First-principles data

CrUS3 (space group Pnma) / r²SCAN / unit cell volume 395.8 Å³ / number of formula units Z 4 / volume per atom 19.79 Å³